Computed values

chalcopyrite MgSnAs2 [I-42d] was studied in DFT-r2SCAN, where its cell volume (Z = 4) equals 442.4 Å³.

Within Stillinger-Weber (force field), orthorhombic Cd5S4Se [Imm2] is found to have a cell volume of 507.7 Å³ and a number of formula units Z of 2.

cubic In4As3N [Pm-3m] was studied in SevenNet-0 (machine-learned potential), where its cell volume equals 176.9 Å³ and its number of formula units Z equals 1.

Within DFT-r2SCAN, tetragonal Ba5Pd2In [I4/mcm] is found to have a cell volume (Z = 4) of 1233 Å³.